DFT results

| crystal | symmetry | theory | remark | bulk over shear modulus | longitudinal sound speed [km/s] | transverse sound speed [km/s] | mean sound speed [km/s] | Debye temperature [K] | minimum lattice thermal conductivity [W/(m K)] |
|---|---|---|---|---|---|---|---|---|---|
| MgMo3S4 | P-1 | r2SCAN | - | 1.86 | 5.57 | 3.12 | 3.47 | 396 | 0.97 |
| BaRuN3 | Cmcm | r2SCAN | metallic, and in good metals electrons carry most of the heat | 2.54 | 4.88 | 2.48 | 2.78 | 328 | 0.86 |
| ZrTi2Sb3 | Pmc21 | r2SCAN | metallic, and in good metals electrons carry most of the heat | 1.85 | 4.75 | 2.66 | 2.96 | 311 | 0.70 |
| Fe2Ni8Rh | C2/m | r2SCAN | metallic, and in good metals electrons carry most of the heat | 2.20 | 6.09 | 3.24 | 3.62 | 483 | 1.4 |